r2SCAN+rVV10 predicts that NaAgSr2Cl6 (R3) has a hull distance of 63 meV per atom, an energy of cohesion of 3.87 eV per atom and a volumetric mass density of 3.12 g cm⁻³.
r2SCAN+rVV10 gives glassy Si0.71B0.21Ca0.08O1.32N0.33 (remark: a learned potential made the glass) a mean Born effective charge of boron of 2.10 e, a mean Born effective charge of calcium of 2.37 e, a mean Born effective charge of nitrogen of -1.98 e, a mean Born effective charge of oxygen of -1.69 e and a mean Born effective charge of silicon of 3.18 e.
r2SCAN predicts that monoclinic Na3Tl2AcO6 (C2/m, No. 12) has a hull distance of 68 meV per atom, an energy of cohesion of 4.00 eV per atom, a volumetric mass density of 7.46 g cm⁻³ and a formation energy E_f calculated with spin–orbit coupling (SOC) of -1.658 eV per atom.
r2SCAN+U predicts that triclinic Ca2TiMoO6 (P-1, No. 2) has a Ca RMS displacement per axis at 298 K of 0.082 Å, a Ti RMS displacement per axis at 298 K of 0.066 Å, a Mo RMS displacement per axis at 298 K of 0.052 Å and an O RMS displacement per axis at 298 K of 0.079 Å.
r2SCAN+rVV10 gives HoN(100) [Fm-3m] on top of BaSiF6(11-20) [R-3m] a work of separation of 0.611 J/m2, a smallest cross-interface atomic separation of 2.42 Å and an interface dipole Δ of -0.0840 eV.
r2SCAN gives the (031) surface of V6Si5 (Ibam) a surface formation energy of 2.33 J/m2.
r2SCAN+rVV10 predicts that rhombohedral Ta2O3(SeO4)2 (R-3m, No. 166) has a computed monolayer band gap of 3.37 eV and a computed monolayer band gap with spin-orbit coupling of 3.27 eV.
r2SCAN gives monoclinic AgSnO(AsO4) (C2/c, No. 15) a minimum As–O interatomic distance of 1.69 Å, a minimum Sn–O interatomic distance of 1.96 Å and a minimum Ag–O interatomic distance of 2.29 Å.
r2SCAN+U predicts that Ho2CuB8O16 (Pbam) (remark: 4f levels left out) has a hull distance of 22 meV per atom, a volumetric mass density of 4.65 g cm⁻³ and a net non-4f magnetic moment of 1 μB per formula unit.
r2SCAN predicts that tetragonal BaCu4TiO(PO4)4 (P4/nmm, No. 129) has a ΔE to next VB (same spin) of 0.00 eV.
PBE predicts that antifluorite K2Se (Fm-3m, No. 225) has a computed band gap E_g of 2.10 eV.
r2SCAN gives hexagonal SrPd3Ag2 (P6/mmm, No. 191) a hyperbolic bandwidth of 0.00 eV and an average interband ε₂ between 800 and 2500 nm of 22.